Simulation summary

Crystal & Space group & Case & Functional & Remark & Result \\
\hline
Ge4MnSSe4 & R3m, No. 160 & - & PET-OMat-S (machine-learned potential) & not the ground state & lowest ω_opt(Γ) (< 0 if imaginary) 24.74 1/cm \\
Mg3O6W & P2_1/c, No. 14 & - & r2SCAN & - & ΔHf -2.72 eV atom⁻¹ \\
Cl6K3Mn & P2_1/c, No. 14 & - & r2SCAN+U+rVV10 & - & magnetization M 0.40 μB/atom \\
ordered Ge2.5Si2.5C2 & R3m, No. 160 & 4 GPa & PBEsol & - & density of states within about 0.4 eV of the Fermi energy 0.234 states/eV per atom \\
BaN4ZnZr2 & Cmcm, No. 63 & n-type carriers & r2SCAN + SOC & The undoped crystal's own electrons and holes change the coefficient by 10 μV/K or more up to 10¹⁸ per cm³ at 900 K, and the second set's often at heavier doping and lower temperature too. Those values hang on the gap, and on giving electrons and holes the same relaxation time. r2SCAN usually makes a gap too narrow. HSE06 gives these bands a gap of 1.49 eV & S at carrier concentration 1e+18 cm⁻³ and T = 300 K -427 uV/K; S at carrier concentration 1e+19 cm⁻³ and T = 300 K -234 uV/K; S at carrier concentration 1e+20 cm⁻³ and T = 300 K -82 uV/K; S at carrier concentration 1e+21 cm⁻³ and T = 300 K -23 uV/K \\
Gd2Ir2Cu & Immm & - & r2SCAN & - & Gd local moment 7.06 Bohr magnetons; Ir local moment -0.10 Bohr magnetons \\
BaGa2Rh3 & P6/mmm, No. 191 & - & r2SCAN & - & bulk modulus 126 GPa \\
pre-perovskite PbTiO3 & I4/m & Tl on Pb's site & r2SCAN with HSE06 band edges & - & spectral width of the emission at T = 300 K (e⁻ capture, initial q = 0) 0.64 eV \\
Co2IrPt & R-3m, No. 166 & - & r2SCAN & - & ωp 6.51 eV; root-mean-square Fermi velocity 4.57 ×10⁵ m/s; resistivity–mean free path product (ρλ) 6.57 ×10⁻¹⁶ Ω m²; lowest plasma frequency ωp 4.51 eV; ħω_p (max) 7.31 eV; ρλ product along the best axis 5.45 ×10⁻¹⁶ Ω m² \\
Na3Np3PaS8 & R-3m, No. 166 & - & r2SCAN & - & Pa local moment 0.96 Bohr magnetons; Np local moment 3.65 Bohr magnetons \\
Hf2O6Ti & P-1, No. 2 & without spin polarization & r2SCAN & - & ΔHf -3.63 eV atom⁻¹ \\
non-crystalline 49.1HfO2–13.2Al2O3–12.6La2O3–25.2TiO2 (mol%) & - & - & r2SCAN+rVV10 & a learned potential made the glass & mass per unit volume 6.62 g/cm3 \\
HfSiZr & Fmmm, No. 69 & - & r2SCAN & - & interband ε2 at 0.5 eV 46; interband ε2 at 0.75 eV 32; interband ε2 at 1 eV 30; interband ε2 at 1.25 eV 26; interband ε2 at 1.5 eV 22; interband ε2 at 2 eV 18 \\
anatase (titanium dioxide) & - & Ag interstitial (Ag_{i}) & DD-RSH-CAM & further charges may be stable & transition level ε(3+/2+) measured from the VBM 1.92 eV; transition level ε(3+/2+) measured down from the CBM 2.72 eV; transition level ε(2+/+) measured from the VBM 2.44 eV; transition level ε(2+/+) measured down from the CBM 2.20 eV \\
MnO6Ra2Th & Fm-3m, No. 225 & - & r2SCAN+U & - & Mn spin moment magnitude (with SOC) 2.73 Bohr magnetons \\
ordered Ge0.5Si0.5O2 & P-42_1m, No. 113 & neutral O vacancy (V_{O}) (next to 1 Ge and 2 Si), vs. pure elements, 24 atoms/cell & PBEsol & - & formation enthalpy 5.11 eV \\